| crystal | space group | functional | remark | result |
|---|---|---|---|---|
| SO2Cl2 | Fdd2 | HSE06+D3 | - | cell volume V (Z = 8) 891.9 Å³ |
| La4YSi2O12 | Cm | hybrid DFT (HSE06) | - | cell volume V 525.1 Å³; number of formula units Z 2 |
| MgBeAsH | P3m1 | PET-OMat-S (machine-learned potential) | - | cell volume V 52.21 Å³; number of atoms in the cell 4 |
| gray arsenic | R-3m | DFT-PBEsol | - | cell volume V (hexagonal axes) 125.1 Å³; number of atoms in the cell 6 |
| NiP8 | C2/m | r2SCAN+rVV10 | - | cell volume V 637.2 Å³; number of atoms in the cell 36 |
| OsNF5 | P-1 | DFT (r2SCAN) | - | cell volume V (Z = 2) 205.5 Å³ |
| BaCuZnAl | R3m | vdW-DF | - | cell volume V (hexagonal axes) 300.1 Å³; number of formula units Z 3 |
| Sn2Pb3Se2Te3 | R3m | DFT (r2SCAN) | - | cell volume V (hexagonal axes, Z = 3) 949.3 Å³; volume per atom 31.64 Å³ |
| Cu2SiS3 | Cmc21 | r2SCAN+rVV10 | - | cell volume V 414.0 Å³; number of formula units Z 4 |
| KZnAsSe3 | P21/m | r2SCAN+rVV10 | - | cell volume V 317.9 Å³; number of formula units Z 2 |
| TiMnAs | P-62m | DFT (r2SCAN) | doubtful | cell volume V 134.9 Å³; number of atoms in the cell 9; volume per atom 14.99 Å³ |
| AgBiPd2O6 | Cmmm | r2SCAN+rVV10 | - | cell volume V (20 atoms) 250.4 Å³ |
| Pb3Se2S | Cmcm | SOGGA | - | cell volume V 657.3 Å³; number of formula units Z 4; volume per atom 27.39 Å³ |
| Zr2IrAl3 | R-3m | DFT (r2SCAN) | - | cell volume V (hexagonal axes, Z = 3) 306.2 Å³ |
| WPt2Ni | I4/mmm | DFT-PBEsol | - | cell volume V 111.1 Å³; number of formula units Z 2; volume per atom 13.89 Å³ |
| WHf2SiO8 | P3m1 | MACE-MPA-0 (machine-learned potential) | - | cell volume V 311.8 Å³; number of formula units Z 1 |